DFT results

r²SCAN + spin-orbit coupling gives La4FeRu3As4O4 in P-42m a magneto-crystalline anisotropy energy density K_MCA of -0.38 MJ/m³, a magnetocrystalline anisotropy (MCA) of -0.69 meV per magnetic atom and a spin magnetization μ₀M of 0.05 T.

r²SCAN + spin-orbit coupling gives Li₂MnHfS₄ in P2/m a magneto-crystalline anisotropy energy density K_MCA of 0.11 MJ/m³ and a magnetocrystalline anisotropy (MCA) of 0.096 meV per magnetic atom.

r²SCAN + spin-orbit coupling gives MnRh2Ga3 in P4/mmm a magneto-crystalline anisotropy energy density K_MCA of 1.05 MJ/m³ and a magnetocrystalline anisotropy (MCA) of 0.54 meV per magnetic atom.

r²SCAN + spin-orbit coupling predicts that Ti₂FeAl₃ in P6₃/mmc has a magneto-crystalline anisotropy energy density K_MCA of -0.47 MJ/m³ and a magnetocrystalline anisotropy (MCA) of -0.26 meV per magnetic atom.

r²SCAN + spin-orbit coupling gives Co₄NiIn₅ in P4/mmm a magneto-crystalline anisotropy energy density K_MCA of 0.12 MJ/m³ and a magnetocrystalline anisotropy (MCA) of 0.029 meV per magnetic atom.

r²SCAN + spin-orbit coupling predicts that NiIrAu in P4/nmm has a magneto-crystalline anisotropy energy density K_MCA of 1.98 MJ/m³ and a magnetocrystalline anisotropy (MCA) of 0.52 meV per magnetic atom.

r²SCAN + spin-orbit coupling gives ScRh4PdGa2 in P4/mmm a magneto-crystalline anisotropy energy density K_MCA of 0.46 MJ/m³, a magnetocrystalline anisotropy (MCA) of 0.066 meV per magnetic atom and a spin magnetization μ₀M of 0.12 T.

r²SCAN + spin-orbit coupling predicts that Sc₂FeAl₃ in R-3m has a magneto-crystalline anisotropy energy density K_MCA of -0.24 MJ/m³, a magnetocrystalline anisotropy (MCA) of -0.16 meV per magnetic atom and a spin magnetization μ₀M of 0.33 T.

r²SCAN + spin-orbit coupling gives Ba3Mn2TiO9 in P63/mmc a magneto-crystalline anisotropy energy density K_MCA of -0.14 MJ/m³ and a magnetocrystalline anisotropy (MCA) of -0.083 meV per magnetic atom.

r²SCAN + spin-orbit coupling predicts that Mn₃ZnC₂ in P6₃/mmc has a magneto-crystalline anisotropy energy density K_MCA of 0.49 MJ/m³, a magnetocrystalline anisotropy (MCA) of 0.064 meV per magnetic atom, a magnetic anisotropy field HK of 0.93 T, a κ (magnetic hardness) of 0.59, a theoretical maximum energy product of 353 kJ/m³ and a spin magnetization μ₀M of 1.33 T.

r²SCAN + spin-orbit coupling predicts that CrSnSe₂ in R-3m has a magneto-crystalline anisotropy energy density K_MCA of 0.47 MJ/m³ and a magnetocrystalline anisotropy (MCA) of 0.28 meV per magnetic atom.

r²SCAN + spin-orbit coupling predicts that Fe₆RhIr in P4/mmm has a magneto-crystalline anisotropy energy density K_MCA of -2.28 MJ/m³, a magnetocrystalline anisotropy (MCA) of -0.24 meV per magnetic atom and a spin magnetization μ₀M of 2.20 T.

r²SCAN + spin-orbit coupling predicts that Fe₂PdAl₃ in P4/mmm has a magneto-crystalline anisotropy energy density K_MCA of 1.41 MJ/m³ and a magnetocrystalline anisotropy (MCA) of 0.34 meV per magnetic atom.

r²SCAN + spin-orbit coupling gives Bi₂FeInO₆ in R3 a magneto-crystalline anisotropy energy density K_MCA of 0.13 MJ/m³ and a magnetocrystalline anisotropy (MCA) of 0.11 meV per magnetic atom.

r²SCAN + spin-orbit coupling gives LaMnSbO in P4/nmm a magneto-crystalline anisotropy energy density K_MCA of 0.59 MJ/m³ and a magnetocrystalline anisotropy (MCA) of 0.32 meV per magnetic atom.

r²SCAN + spin-orbit coupling gives V₂Pd₆Zn in Fmmm a magneto-crystalline anisotropy energy density K_MCA of 0.095 MJ/m³ and a magnetocrystalline anisotropy (MCA) of 0.039 meV per magnetic atom.

r²SCAN + spin-orbit coupling predicts that tetragonal diiron boride has a magneto-crystalline anisotropy energy density K_MCA of -0.23 MJ/m³, a magnetocrystalline anisotropy (MCA) of -0.019 meV per magnetic atom and a spin magnetization μ₀M of 1.97 T. Experimentally, it has a magnetic anisotropy constant of -0.43 MJ/m³ (tetragonal, 293 K) and a saturation magnetisation of 1.596 T (tetragonal, 293 K).

r²SCAN + spin-orbit coupling gives Cr3Ni2Rh3 in Immm a magneto-crystalline anisotropy energy density K_MCA of 0.71 MJ/m³ and a magnetocrystalline anisotropy (MCA) of 0.15 meV per magnetic atom.

r²SCAN + spin-orbit coupling gives CoPt₆Zn in P4/mmm a magneto-crystalline anisotropy energy density K_MCA of 3.29 MJ/m³, a magnetocrystalline anisotropy (MCA) of 2.4 meV per magnetic atom, a magnetic anisotropy field HK of 27 T, a κ (magnetic hardness) of 6.62, a theoretical maximum energy product of 19 kJ/m³ and a spin magnetization μ₀M of 0.31 T.

r²SCAN + spin-orbit coupling predicts that Ni₁₅GaAl₄ in P4/mmm has a magneto-crystalline anisotropy energy density K_MCA of 0.0002 MJ/m³, a magnetocrystalline anisotropy (MCA) of 0.00 meV per magnetic atom and a spin magnetization μ₀M of 0.24 T.

r²SCAN + spin-orbit coupling predicts that Rb₃Mn₂I₂Br₅ in I4/mmm has a magneto-crystalline anisotropy energy density K_MCA of -0.15 MJ/m³ and a magnetocrystalline anisotropy (MCA) of -0.19 meV per magnetic atom.

r²SCAN + spin-orbit coupling gives Tl2MnF4 in I4/mmm a magneto-crystalline anisotropy energy density K_MCA of 0.11 MJ/m³ and a magnetocrystalline anisotropy (MCA) of 0.087 meV per magnetic atom.

r²SCAN + spin-orbit coupling predicts that YMnInSe₃ in Cmcm has a magneto-crystalline anisotropy energy density K_MCA of 0.11 MJ/m³ and a magnetocrystalline anisotropy (MCA) of 0.11 meV per magnetic atom.

r²SCAN + spin-orbit coupling predicts that Pd₁₄CuGa in Amm2 has a magneto-crystalline anisotropy energy density K_MCA of 0.22 MJ/m³, a magnetocrystalline anisotropy (MCA) of 0.027 meV per magnetic atom and a spin magnetization μ₀M of 0.17 T.